First-principles data

PBEsol gives the neutral point defect V_{Si} (site 3 of 3) in SnSi5Ge6 [Pmm2, no. 25] (24-site supercell) a mean outward relaxation of the nearest neighbours around the defect of -0.206 angstrom and a maximum change in position of a host atom of 0.354 angstrom.
PBE+D3(BJ) gives a neutral Nb vacancy in NbSe2 [P63/mmc] (24-atom cell) a mean outward relaxation of the nearest neighbours around the defect of 0.029 angstrom and a maximum change in position of a host atom of 0.077 angstrom.
r2SCAN gives the neutral point defect V_{Mg} in ordered Mg0.5Hg0.5Te [R3m, no. 160] (28-site supercell) a mean outward relaxation of the nearest neighbours around the defect of -0.203 angstrom and a maximum change in position of a host atom of 0.295 angstrom.
PBEsol gives the neutral point defect V_{N} in In3NPAs [Imm2, no. 44] (30-site supercell) a mean outward relaxation of the nearest neighbours around the defect of 0.049 angstrom and a maximum change in position of a host atom of 0.266 angstrom.
PBE predicts that the neutral point defect Ni_{In} (6-fold site) in nickel indium sulfide Ni3In2S2 [R-3m, no. 166] (28-site supercell) has a mean outward relaxation of the nearest neighbours around the defect of -0.013 angstrom and a maximum change in position of a host atom of 0.043 angstrom.
PBE predicts that the neutral point defect V_{Na} (6-fold site) in Na2FeO4 (sodium ferrate(VI)) [Cmcm, no. 63] (28-site supercell) has a mean outward relaxation of the nearest neighbours around the defect of 0.091 angstrom and a maximum change in position of a host atom of 0.558 angstrom.
PBE predicts that the neutral point defect V_{C} (site 1 of 2) in Nb4C3N [Fmm2, no. 42] (24-site supercell) has a mean outward relaxation of the nearest neighbours around the defect of 0.052 angstrom and a maximum change in position of a host atom of 0.055 angstrom.
PBE predicts that the neutral point defect V_{B} (5-fold site) in LaB4C2 [Amm2, no. 38] (28-site supercell) has a mean outward relaxation of the nearest neighbours around the defect of 0.077 angstrom and a maximum change in position of a host atom of 0.253 angstrom.
PBEsol predicts that the neutral point defect V_{Ge} in Rb4GeS4 [P-43m, no. 215] (36-site supercell) has a mean outward relaxation of the nearest neighbours around the defect of 0.765 angstrom and a maximum change in position of a host atom of 0.765 angstrom.
PBE gives the neutral point defect V_{Pt} (next to 8 Pt and 4 Zr) in CaZrPt6 intermetallic [P4/mmm, no. 123] (32-site supercell) a mean outward relaxation of the nearest neighbours around the defect of -0.052 angstrom and a maximum change in position of a host atom of 0.054 angstrom.